First-principles data

Within r2SCAN meta-GGA, trigonal BaGaGeH (P3m1, no. 156) (remark: signs depend on the cell's orientation) is found to have a piezoelectric charge constant (d15) of 5.9 pC/N, a piezoelectric charge constant (d22) of -0.3 pC/N, a piezoelectric charge constant (d31) of -3.8 pC/N and a piezoelectric charge constant (d33) of 5.3 pC/N.

Ir4HgIn3 (P4/mmm) was studied in r2SCAN meta-GGA, where its volume per atom equals 16.9 A^3/atom.

Within r²SCAN+rVV10 and r²SCAN, Ca2MgSbAs (Cmc21) is found to have an electron Fröhlich parameter α_e of 0.761, a binding energy of the electron polaron of 21 meV, a conduction-band polaron mass of 0.40 m0, a Fröhlich polaron coupling constant for holes of 1.18, a stabilisation energy of the hole polaron of 33 meV and a polaronic hole mass of 1.2 m0.

Within r2SCAN meta-GGA, TlIn2AlF6 (P-1) is found to have a principal EFG component V_zz at the Al site of -1.17 ×10²¹ V/m², an electric field gradient asymmetry η at the aluminum nucleus of 0.71, an absolute value of the nuclear quadrupole coupling constant of aluminum of 4.14 MHz and a maximum aluminum nuclear quadrupole resonance (NQR) frequency of 1.15 MHz.